DFT results

r²SCAN+rVV10 gives C10H10Br2Cl4CuN2 (space group C2/c, #15) an E_above_hull of 221 meV/atom, a cohesion energy of 4.42 eV atom⁻¹ and a theoretical density of 2.13 g/cc.
hybrid DFT (HSE06) predicts that MgNdCo2P2 (space group P-3m1) has a calculated band-gap energy of 0.00 eV.